DFT results

Q: What does r2SCAN give for Fe₄TaY (space group F4̄3m, #216)?
A: The theoretical band gap is 0.00 eV.

Task: estimate the r2SCAN result for MoRbSbO₆ (space group Imma, #74).
Answer: bulk modulus 124 GPa

Q: What does r²SCAN+U give for Al₉Fe₂Si₄O₂₄ (space group C2/m, #12)?
A: The EFG tensor eigenvalue V_zz for Fe is -8.76 ×10²¹ V/m², the asymmetry parameter of the electric field gradient at Fe is 0.20, the EFG tensor eigenvalue V_zz for Si is 0.54 ×10²¹ V/m² and the asymmetry parameter of the electric field gradient at Si is 0.41.

Task: estimate the r2SCAN result for Zn₂Mg₂HgSeTe₄ (space group Cm, #8) ((010) biaxial strain, ε = -1%).
Answer: mean atomic volume 30.2 Å^3/atom

Task: estimate the r²SCAN+rVV10 result for Ba₅Ge₂Br₂ (space group Cmce, #64).
Answer: EFG tensor eigenvalue V_zz for Ge 4.58 ×10²¹ V/m², asymmetry parameter of the electric field gradient at Ge 0.38, magnitude of e²qQ/h at the Ge site 21.7 MHz, maximum germanium nuclear quadrupole resonance (NQR) frequency 3.58 MHz, EFG tensor eigenvalue V_zz for Br 1.07 ×10²¹ V/m² and asymmetry parameter of the electric field gradient at Br 0.93

Task: estimate the r2SCAN result for Nb2SnC MAX phase (space group P63/mmc).
Answer: one-dimensional r.m.s. amplitude of vibration of niobium atoms at 0 K 0.033 Å, one-dimensional r.m.s. amplitude of vibration of tin atoms at 0 K 0.035 Å and one-dimensional r.m.s. amplitude of vibration of carbon atoms at 0 K 0.054 Å

Q: What does PBEsol give for Ag2ScAlO4 (space group P-6m2) (2 + 2 superlattice) (remark: doubtful)?
A: The m_h* (harmonic average over directions) is 1.471 m0.

Q: What does HSE06 give for a pair made of a Ga dopant on a Hf site and a W dopant on a Hf site in ordered Hf₀.₅Zr₀.₅O₂ (space group Pc, #7) (ordered alloy) (remark: some electrons of Ga_Hf–W_Hf(-7) may be the host's own; Ga_Hf–W_Hf(-7) may not be converged; the host may rearrange around Ga_Hf–W_Hf(-7); a level of Ga_Hf–W_Hf may be missing)?
A: The metastable ε(7−/6−) − E_v is 5.34 eV and the metastable E_c − ε(7−/6−) is 0.24 eV.

Task: estimate the HSE06 + spin-orbit coupling result for ordered Mg₀.₅Hg₀.₅Se (space group Pmn2₁, #31).
Answer: undoped conductivity σ along lattice vector a divided by scattering time τ at 900 K 0.0023 ×10¹⁸ per Ω m s, intrinsic b-axis conductivity per unit relaxation time (σ_b/τ) at T = 900 K 0.0013 ×10¹⁸ per Ω m s and ratio of c-axis electrical conductivity to relaxation time at 900 K without doping 0.0014 ×10¹⁸ per Ω m s

Task: estimate the r²SCAN+rVV10 result for SnLa₆P₂Te₃ (space group C2/m, #12).
Answer: density of states at the Fermi level with spin-orbit coupling 0.42 per eV per atom

Task: estimate the r2SCAN result for RbBS₃ (space group P2₁/c, #14) (at a temperature of 600 K).
Answer: cubic anharmonic force as a percentage of the harmonic force at classical thermal displacements 23, percentage of the inverse lifetime of heat-carrying phonons due to four-phonon collisions 23 and wave-like tunneling share of κ_L in percent 34

Q: What does PBEsol give for SrLa2Te2F4 (space group I4/mmm)?
A: The mean atomic volume is 20.5 Å^3/atom.

Task: estimate the r2SCAN result for PtPd₄CrP (space group P4/mmm, #123).
Answer: net spin moment 0.51 μB per atom

Task: estimate the r2SCAN result for LiMgPdSn-type GaNiFeMn.
Answer: normalized volume derivative of the magnetic moment, (V/M)(dM/dV) 0.89 and bulk modulus under hydrostatic loading 142 GPa

Q: What does r2SCAN give for Sn₄Pt₃RhLa₂ (space group P4̄m2, #115)?
A: The imaginary dielectric function ε_2 (interband only) at 0.5 eV is 69, the imaginary dielectric function ε_2 (interband only) at 0.75 eV is 39, the imaginary dielectric function ε_2 (interband only) at 1 eV is 27, the imaginary dielectric function ε_2 (interband only) at 1.25 eV is 20, the imaginary dielectric function ε_2 (interband only) at 1.5 eV is 18 and the imaginary dielectric function ε_2 (interband only) at 2 eV is 15.

Q: What does r²SCAN+rVV10 with HSE06 band edges give for P4/nmm LaCuOSe(100) on P63/mmc MoSe2(0001)?
A: The valence band offset (LaCuOSe relative to MoSe₂) is 0.664 eV and the conduction band offset (LaCuOSe relative to MoSe₂) is 1.89 eV.

Q: What does HSE06 give for InZnAgSe₃ (space group Cm, #8)?
A: The theoretical band gap is 0.92 eV.

Q: What does r2SCAN give for HfZr5N5 (space group C2/m)?
A: The stiffness coefficient c44 is 119 GPa, the stiffness coefficient c55 is 141 GPa, the stiffness coefficient c66 is 114 GPa, the stiffness coefficient c15 is -13.6 GPa, the stiffness coefficient c25 is 4.2 GPa and the stiffness coefficient c35 is 7.2 GPa.

Q: What does SevenNet-0 (machine-learned potential) give for Zn4Hg3Se3Te4 (space group R3m) (-1% biaxial strain in the (0001) plane)?
A: The mean atomic volume is 29.4 Å^3/atom.

Q: What does PBEsol+DMFT give for Ba3Co (space group Cmmm)?
A: The largest long-lived d-shell local moment in the paramagnetic state is 0.585 μ_B, the largest equal-time local magnetic moment of any d shell is 1.250 μ_B and the quasiparticle mass enhancement factor m*/m_b is 1.716.

Q: What does r2SCAN give for FeHo₃B₇ (space group Cmcm, #63) (remark: 4f moments left out)?
A: The normalized volume derivative of the magnetic moment, (V/M)(dM/dV) is 2.97 and the bulk modulus under hydrostatic loading is 176 GPa.

Q: What does PBEsol give for ordered GaAs₀.₄Sb₀.₆ (space group R3̄m, #166)?
A: The mean atomic volume is 21.3 Å^3/atom.

Q: What does r2SCAN give for Bi₂Ag₄Sr (space group R3̄m, #166) (remark: elastically unstable)?
A: The stiffness coefficient c11 is 97.6 GPa, the stiffness coefficient c12 is 45.9 GPa, the stiffness coefficient c13 is 27.3 GPa, the stiffness coefficient c33 is 69.3 GPa, the stiffness coefficient c44 is -4.9 GPa and the stiffness coefficient c14 is 8.1 GPa.

Task: estimate the HSE06 result for GaKPH (space group P3m1, #156).
Answer: theoretical smallest direct gap 2.77 eV and theoretical energy gap including spin-orbit interaction 2.74 eV